{"compound": "In₂CaO₄", "space_group": "Fd3̄m", "method": "BEEF-vdW", "G_VRH [GPa]": 38.22, "E_VRH [GPa]": 103.3, "c11 [GPa]": 144.2, "c12 [GPa]": 101.3, "c44 [GPa]": 56.28}
{"compound": "C₂H₄N₈O₂Rb₂", "space_group": "P2₁/c", "method": "r2SCAN+rVV10 shifted to the HSE06 gap", "n(589 nm) at 18° from the a axis": 1.57, "nb(589 nm)": 1.75, "589 nm refractive index for polarization 21° off the c-axis": 1.75}